DFT results

Compound	Space group	Method	Lowest ω<sub>opt</sub>(Γ) (< 0 if imaginary) [cm-1]	Average lattice thermal conductivity at 300 K [W/m-K]	Mean κ<sub>lat</sub> of the monoisotopic crystal at T = 300 K [W/m-K]
NaBaBi	F-43m	PET-OMat-S (machine-learned potential)	89.03	1.238	1.239